DFT results

Ba3MoOSe4 (C2/m) by DFT-r2SCAN -> cell volume V (72 atoms) 2141 Å³
CuHf (Pm-3m) by DFT-PBEsol -> volume of the unit cell 32.64 Å³, number of formula units Z 1
Y9Al5S21 (R3) by DFT-r2SCAN -> cell volume V (hexagonal axes) 4418 Å³, number of formula units Z 6, volume per atom 21.04 Å³
ZrSi3O8 (P2/m) by MACE-MPA-0 (machine-learned potential) -> unit cell volume (Z = 1) 110.7 Å³
MgGe2 (P4_2/mnm) by r2SCAN+rVV10 -> cell volume V 150.5 Å³, number of atoms in the cell 6, volume per atom 25.08 Å³
MgCdCaO3 (C2/m) by DFT-r2SCAN -> unit-cell volume 340.3 Å³, number of atoms in the cell 24
Ti2O3 (C2/c) by r2SCAN+U+rVV10 -> cell volume V 212.4 Å³, number of atoms in the cell 20
GdY2Ni9 (R-3m) by DFT-r2SCAN -> volume of the conventional unit cell (hexagonal axes, Z = 3) 509.8 Å³, volume per atom 14.16 Å³
Na4P2Se6 (P-1) by r2SCAN+rVV10 -> volume of the unit cell 312.0 Å³, number of formula units Z 1
Ba2RhH4 (I4/mmm) by DFT-r2SCAN -> unit cell volume (14 atoms) 251.2 Å³
W3RuCN (C2) by DFT-r2SCAN -> cell volume (12 atoms) 146.8 Å³
YAsS (Pnma) by DFT-PBEsol -> unit-cell volume (12 atoms) 240.2 Å³
TiAl3-type TaPt3 by DFT (LDA) -> conventional cell volume (8 atoms) 121.5 Å³
TlIrS2 (R-3m) by DFT (LDA) -> unit cell volume (hexagonal axes, 12 atoms) 233.0 Å³
HfTa2Co2Si3 (Cmcm) by DFT-PBE -> unit cell volume 457.0 Å³, number of atoms in the cell 32, volume per atom 14.28 Å³
NaTiS2 (sodium titanium disulfide) (R-3m) by DFT-PBEsol -> unit cell volume (hexagonal axes) 209.8 Å³, number of atoms in the cell 12